Q: What does r2SCAN give for CoSi2 in Cmce?
A: The Vzz at the Co nucleus is -1.28 ×10²¹ V/m², the η of the EFG at Co is 0.35, the absolute value of eQV_zz/h at the cobalt nucleus is 13.0 MHz and the highest-frequency Co NQR line is 2.74 MHz.

Task: estimate the r2SCAN result for NiInZrS3 (nickel indium zirconium sulfide) in P21/m.
Answer: Vzz at the Ni nucleus 3.58 ×10²¹ V/m², η of the EFG at Ni 0.83, absolute value of eQV_zz/h at the nickel nucleus 14.0 MHz, highest-frequency Ni NQR line 7.77 MHz, Vzz at the In nucleus 2.16 ×10²¹ V/m² and η of the EFG at In 0.89

Task: estimate the r²SCAN+U result for MoO(SO4) in P-1.
Answer: Vzz at the S nucleus -1.43 ×10²¹ V/m², η of the EFG at S 0.83, absolute value of eQV_zz/h at the sulfur nucleus 2.41 MHz and highest-frequency S NQR line 1.34 MHz

Task: estimate the r2SCAN result for Nb4Co5Sb5 (niobium cobalt antimonide) in I-4.
Answer: Vzz at the Nb nucleus -1.04 ×10²¹ V/m², η of the EFG at Nb 0.53, absolute value of eQV_zz/h at the niobium nucleus 8.08 MHz and highest-frequency Nb NQR line 1.32 MHz